Calculated properties

PET-OMat-S (machine-learned potential) run on monoclinic Ag2Cu2Ni in Cm finished: volume of the unit cell = 139.3 Å³, number of formula units Z = 2
r2SCAN+rVV10 run on orthorhombic LiP3 in Pmn21 finished: volume of the conventional unit cell (Z = 6) = 462.0 Å³
HSE06 run on RuCu5 in Pm finished: cell volume V = 73.60 Å³, number of formula units Z = 1
PBE run on hexagonal MoSi2N4 in P63/mmc finished: unit cell volume = 159.7 Å³, number of formula units Z = 2